Calculations on V6WFe (Amm2, no. 38) with DFT-r2SCAN yield an atomic volume of 13.1 Å³ per atom.

With r2SCAN+rVV10, we obtain for Sr3MgP (Pm-3m, no. 221) an atomic volume of 41.0 Å³ per atom.

Calculations on Nb3Te5 (C2/m, no. 12) with r2SCAN+rVV10 yield an atomic volume of 25.9 Å³ per atom.

With r2SCAN+rVV10, we obtain for DyGaO3 (Pnma) an atomic volume of 10.9 Å³ per atom.